First-principles data

Formula	Space group	Theory	Result
MgWFe₄	F4̄3m, no. 216	r2SCAN	density of states at the Fermi level 0.51 per eV per atom
Cs₂SeI₂Br₄	I4/mmm, no. 139	r²SCAN+SOC	spin splitting ΔE_VB 0.00 meV; valence-band spin-splitting constant 0.00 eV Å; spin-splitting energy ΔE (CB) 0.00 meV; CB spin-splitting coefficient α 0.00 eV Å
tungsten(IV) selenide (WSe₂)	P6̄m2, no. 187	r²SCAN+rVV10 and r²SCAN	electron Fröhlich parameter α_e 0.015; polaron binding energy E_pol (electron) 0.42 meV; conduction-band polaron mass 0.55 m_e; α_h 0.018; hole polaron stabilization energy 0.54 meV; m_pol (holes) 0.88 m_e
Ni₃Zn₂P	R3̄m, no. 166	r2SCAN	plasma frequency 4.57 eV; RMS Fermi velocity 4.06 ×10⁵ m/s; bulk resistivity × electron mean free path 10.9 ×10⁻¹⁶ Ω m²; minimum plasma frequency 3.49 eV; maximum plasma frequency 6.19 eV; electrical resistivity times electron mean free path (ρ·λ) for transport along the best axis 6.79 ×10⁻¹⁶ Ω m²